Computed values

Compound, Space group, Case, Functional, Remark, Surface energy σ [J m-2]
monoclinic MnIrBr6(010) surface, "C2/m, #12", -, DFT-r2SCAN, -, 0.04
rhombohedral Co3Cu5(01-15) surface, "R-3m, #166", -, DFT-PBEsol, -, 2.08
HfSeS, R3m, (11-20) surface, r2SCAN+rVV10, -, 0.87
tetragonal TiW4(101) surface, "I4/m, #87", film 8.6 angstroms in thickness, r2SCAN+SOC, -, 3.66
rhombohedral KPtF6(11-20) surface, "R-3, #148", film 11.2 angstroms in thickness, DFT (LDA), doubtful: it includes the strain energy of another functional's geometry, 0.29
rhombohedral SrCa3P2I2(01-12) surface, "R-3m, #166", -, DFT-r2SCAN, -, 0.42
Mg3Pd3Ga2, Cmcm, "(110) surface, 7.7 Å film", DFT-PBEsol, -, 1.17
Ag2CdSiO4, Pc, (101) surface, r2SCAN+rVV10, may be polar, 0.94
cubic PtSnTe(100) surface, "P2_13, #198", "SnTe-terminated, with 2 Pt beneath", DFT-r2SCAN, -, 0.77
CsBaBi, Pnma, (201) surface, r2SCAN+rVV10, -, 0.40
BeIn2SiN4, I-42m, (102) surface, DFT-r2SCAN, -, 1.62
orthorhombic Sm2TlTe(010) surface, "Cmcm, #63", -, DFT-r2SCAN, -, 0.42
SrCaAu4, P6/mmm, "(10-10) surface, ending in 2 Au over SrCa", DFT-r2SCAN, -, 0.89
orthorhombic ordered Ta0.75Nb0.25P(100) surface, "Imm2, #44", film 8.2 angstroms in thickness, r2SCAN+SOC, doubtful: it includes the strain energy of another functional's geometry, 2.63
LaAg2Si2, I4/mmm, "(001) surface, ending in half a plane of Ag over Si", DFT-r2SCAN, -, 1.29
rhombohedral CaTi(BO3)2(10-17) surface, "R-3, #148", -, DFT-r2SCAN, -, 0.89
Ba3Ga2O6, P21/c, (010) surface, DFT-r2SCAN, -, 0.57
rhombohedral LuGa(BO3)2(10-14) surface, "R-3, #148", -, DFT-r2SCAN, -, 0.91
monoclinic AgAuS4(102) surface, "P2/c, #13", "terminated by 2 S, with AgAu beneath", DFT-r2SCAN, -, 0.64
monoclinic Ta2TeO8(21-1) surface, "P2_1/c, #14", -, DFT-r2SCAN, -, 1.16
Zr9VO20, P1, (02-1) surface, r2SCAN+U, -, 1.18
AgF, Pm-3m, "(210) surface, ending in half a plane of F over Ag", DFT-r2SCAN, -, 0.48
monoclinic Sr2FeTaO6(010) surface, "P2_1/c, #14", "terminated by a half layer of O, with a half layer of O and Sr2FeTaO2 beneath", r2SCAN+U, -, 1.40
orthorhombic NaAgMoO4(010) surface, "Imma, #74", -, DFT-r2SCAN, -, 0.57
cubic CaIn(110) surface, "Pm-3m, #221", "CaIn-terminated, with CaIn beneath", DFT-r2SCAN, -, 0.69
trigonal Li5BaYCdBi2Sb2(0001) surface, "P3m1, #156", -, DFT-r2SCAN, -, 0.39
tetragonal Li4SrLa3V6O18(100) surface, "P4/mmm, #123", -, DFT-r2SCAN, -, 1.07
tetragonal CuBe2GaTe4(111) surface, "I-42m, #121", -, r2SCAN+rVV10, may be polar, 0.68
monoclinic BaCaAg(010) surface, "P2_1/c, #14", "Ag-terminated, with Ba beneath", DFT-r2SCAN, -, 0.47
orthorhombic Ni3As2(010) surface, "Ibam, #72", nonmagnetic calculation, DFT-r2SCAN, -, 0.65
rhombohedral VO(100) surface, "R-3m, #166", -, DFT-r2SCAN, -, 1.73
monoclinic Zr3O3N2(010) surface, "Cm, #8", "Zr3O3N2-terminated, with Zr3O3N2 beneath", DFT-r2SCAN, -, 1.21